Simulation summary

monoclinic GaH8LiN4 (space group P2_1/c) by r2SCAN with spin–orbit coupling → SOC-induced valence-band spin splitting 0.00 meV, k-linear spin-splitting coefficient of the valence band 0.00 eV Å, spin splitting of the conduction band 0.00 meV, spin-splitting parameter α of the conduction band 0.00 eV Å
tetragonal Fr2H4Pd (space group P4_2/mnm) by r2SCAN with spin–orbit coupling → SOC-induced valence-band spin splitting 0.00 meV, k-linear spin-splitting coefficient of the valence band 0.00 eV Å, spin splitting of the conduction band 0.00 meV, spin-splitting parameter α of the conduction band 0.00 eV Å
orthorhombic CaF7TlZr (space group Cmcm) by r2SCAN with spin–orbit coupling → SOC-induced valence-band spin splitting 0.00 meV, k-linear spin-splitting coefficient of the valence band 0.00 eV Å, spin splitting of the conduction band 0.00 meV, spin-splitting parameter α of the conduction band 0.00 eV Å
Rb2NiP2 (space group Cmcm) by r2SCAN with spin–orbit coupling → SOC-induced valence-band spin splitting 0.00 meV, k-linear spin-splitting coefficient of the valence band 0.00 eV Å, spin splitting of the conduction band 0.00 meV, spin-splitting parameter α of the conduction band 0.00 eV Å
LuGaF6 (space group Fm-3m) by r2SCAN with spin–orbit coupling → SOC-induced valence-band spin splitting 0.00 meV, k-linear spin-splitting coefficient of the valence band 0.00 eV Å, spin splitting of the conduction band 0.00 meV, spin-splitting parameter α of the conduction band 0.00 eV Å
rhombohedral Cu2S (space group R-3m) by r2SCAN with spin–orbit coupling → SOC-induced valence-band spin splitting 0.00 meV, k-linear spin-splitting coefficient of the valence band 0.00 eV Å, spin splitting of the conduction band 0.00 meV, spin-splitting parameter α of the conduction band 0.00 eV Å
orthorhombic AsCaOSc (space group Pmma) by r2SCAN with spin–orbit coupling → SOC-induced valence-band spin splitting 0.00 meV, k-linear spin-splitting coefficient of the valence band 0.00 eV Å, spin splitting of the conduction band 0.00 meV, spin-splitting parameter α of the conduction band 0.00 eV Å
monoclinic C13H18O6 (space group C2) by r2SCAN with spin–orbit coupling → SOC-induced valence-band spin splitting 0.00 meV, spin splitting of the conduction band 0.00 meV
trigonal BaBr6CsSc (space group P-31c) by r2SCAN with spin–orbit coupling → SOC-induced valence-band spin splitting 0.00 meV, k-linear spin-splitting coefficient of the valence band 0.00 eV Å, spin splitting of the conduction band 0.00 meV, spin-splitting parameter α of the conduction band 0.00 eV Å
monoclinic La2O4 (space group C2/m) by r2SCAN with spin–orbit coupling → SOC-induced valence-band spin splitting 0.00 meV, k-linear spin-splitting coefficient of the valence band 0.00 eV Å, spin splitting of the conduction band 0.00 meV, spin-splitting parameter α of the conduction band 0.00 eV Å
K4HgBi2 (space group R-3m) by r2SCAN with spin–orbit coupling → SOC-induced valence-band spin splitting 0.00 meV, k-linear spin-splitting coefficient of the valence band 0.00 eV Å, spin splitting of the conduction band 0.00 meV, spin-splitting parameter α of the conduction band 0.00 eV Å
KYHg2F8 (space group Pmmm) by r2SCAN with spin–orbit coupling → SOC-induced valence-band spin splitting 0.00 meV, k-linear spin-splitting coefficient of the valence band 0.00 eV Å, spin splitting of the conduction band 0.00 meV, spin-splitting parameter α of the conduction band 0.00 eV Å